{"formula": "Mo4AlSi3Ge4", "sg": "Imm2", "xc": "DFT (PBEsol)", "unit cell volume [Å³]": 341.2, "number of formula units Z": 2}
{"formula": "BaCN2", "sg": "R-3m", "xc": "DFT (r2SCAN)", "unit cell volume (hexagonal axes, 12 atoms) [Å³]": 245.3}
{"formula": "ZrTa7C4 (zirconium tantalum carbide)", "sg": "Pm", "xc": "DFT (r2SCAN)", "conventional cell volume [Å³]": 169.9, "number of formula units Z": 1}
{"formula": "Ba2CuUO6 (barium copper uranium oxide)", "sg": "I4/m", "xc": "r²SCAN+rVV10", "unit cell volume [Å³]": 292.8, "number of formula units Z": 2, "volume per atom [Å³]": 14.64}
{"formula": "BaSrTi2O6 (barium strontium titanium oxide)", "sg": "P4/mmm", "xc": "PET-MAD-S 1.6 (machine-learned potential)", "unit cell volume (10 atoms) [Å³]": 123.3}
{"formula": "Ti4O5 (titanium oxide)", "sg": "I4/m", "xc": "DFT (r2SCAN)", "unit-cell volume [Å³]": 180.2, "number of formula units Z": 2}
{"formula": "CsNa2Bi3F12 (cesium sodium bismuth fluoride)", "sg": "P3", "xc": "DFT (PBE)", "conventional cell volume [Å³]": 287.1, "number of formula units Z": 1}
{"formula": "Mg2OS", "sg": "I-42d", "xc": "DFT (PBEsol)", "cell volume V [Å³]": 261.1, "number of atoms in the cell": 16}
{"formula": "In2GaP3 (indium gallium phosphide)", "sg": "P3m1", "xc": "DFT (PBEsol)", "volume of the conventional unit cell [Å³]": 141.6, "number of formula units Z": 1, "volume per atom [Å³]": 23.61}
{"formula": "ZnPb3Se4 (zinc lead selenide)", "sg": "Pm-3m", "xc": "MACE-MPA-0 (machine-learned potential)", "unit cell volume (Z = 1) [Å³]": 221.8}
{"formula": "Rh-Pt-Cu compound RhPtCu4", "sg": "P4/mmm", "xc": "DFT (r2SCAN)", "cell volume V [Å³]": 75.32, "number of formula units Z": 1}
{"formula": "LuAlCO", "sg": "P3m1", "xc": "DFT (r2SCAN)", "cell volume [Å³]": 152.5, "number of atoms in the cell": 12}